- InSbS3(001) [Pnma] with a Ta2Si(101) [I4/mcm] overlayer: r2SCAN+rVV10 shortest film–substrate distance 2.40 Å, interface dipole Δ -0.62 eV
- MgAl2O4(111) [Fd-3m] with a TaN(10-10) [P-62m] overlayer: r2SCAN+rVV10 shortest film–substrate distance 1.90 Å
- Sc2Si2O7(110) [C2/m] with a TbMg(100) [Pm-3m] overlayer: r2SCAN+rVV10 shortest film–substrate distance 2.25 Å, interface dipole Δ -0.07 eV
- MgSiAs2(101) [I-42d] with a TiRu(100) [Pm-3m] overlayer: r2SCAN+rVV10 shortest film–substrate distance 2.37 Å, interface dipole Δ -0.08 eV